crystal  symmetry  system  functional  lowest optical phonon at the zone centre (negative if imaginary) [cm⁻¹]
ordered Cd0.75Zn0.25Te  P3m1, No. 156  -  HISS  27.19
Rh2CuTi3  Cmmm  on the lattice of Rh2CuAl3  PET-OMat-S (machine-learned potential)  -87.41
MoP2  C2/m, No. 12  at 9 GPa  DFT (r2SCAN)  193.5
Sn2PbSiO8  Imm2, No. 44  -  DFT-PBEsol  69.05